With r²SCAN, we obtain for MoPd4 (I4/m, #87) a R(450 nm) of 70 %, a R(550 nm) of 74 %, a R(633 nm) of 71 % and a R(650 nm) of 69 %.
With r²SCAN and r²SCAN+rVV10, we obtain for BaSrAuP (F-43m) a frequency of the highest polar LO mode of 221 cm^-1.
Calculations on the (100) surface of orthorhombic perovskite lanthanum chromite (terminated by 2 O over La, from the bulk band edges) with HSE yield a surface EA of 1.82 eV.
With r²SCAN, we obtain for LuCu2O4 (I41/a, #88) a ΔE to next VB (same spin) of 0.84 eV.
With r²SCAN, we obtain for AgAu4Ga (Imma, #74) a zz component of the Ag electric-field-gradient tensor in its principal axis system of -1.16 ×10²¹ V/m², an Ag-site field-gradient asymmetry parameter of 0.75, a zz component of the Ga electric-field-gradient tensor in its principal axis system of 8.63 ×10²¹ V/m², a Ga-site field-gradient asymmetry parameter of 0.52, an absolute value of eQV_zz/h at the gallium nucleus of 35.7 MHz and a highest NQR transition frequency for Ga of 18.6 MHz.
Calculations on U3Co4Ge7 (I4/mmm, #139) with r²SCAN yield a N(E_F) including spin-orbit coupling of 0.82 per eV per atom.
Calculations on Mg2Rh (I4/mmm) with r²SCAN yield an E_f of -0.43 eV/atom.
Calculations on Zr on Tb's site in Sr2TbAlSe5 (Cmc21) with r²SCAN+rVV10 with HSE06 band edges (remark: further charges may be stable; 4f levels left out) yield an E(0/+1) - E_VBM of 1.76 eV and an E_CBM - E(0/+1) of 0.70 eV.